InSb$_5$Se$_4$Te$_5$ (Cm, No. 8) by MACE-MPA-0+D3(BJ) (machine-learned potential) → volume of the unit cell (Z = 2) 877.5 Å³, volume per atom 29.25 Å³
Ag2Bi (P6/mmm) by DFT (PBE) → volume of the unit cell 68.33 Å³, number of atoms in the cell 3
In$_3$PS$_3$ (Cmc2$_1$, No. 36) by DFT (r2SCAN) → volume of the unit cell 755.7 Å³, number of formula units Z 4
K2NbSbO6 (R-3m) by DFT (r2SCAN) → volume of the unit cell (hexagonal axes, 60 atoms) 755.4 Å³, volume per atom 12.59 Å³
Y$_4$Bi$_2$O (I4/mmm, No. 139) by DFT (r2SCAN) → volume of the unit cell 356.7 Å³, number of formula units Z 2
CdScPdNi (F$\bar{4}$3m, No. 216) by DFT (r2SCAN) → volume of the unit cell 260.4 Å³, number of formula units Z 4
Ni$_4$BSi (P4/mmm, No. 123) by MACE-MPA-0 (machine-learned potential) → volume of the unit cell (Z = 1) 66.34 Å³, volume per atom 11.06 Å³
MnCoNi$_2$ (Pmmm, No. 47) by DFT (PBEsol) → volume of the unit cell (Z = 1) 42.61 Å³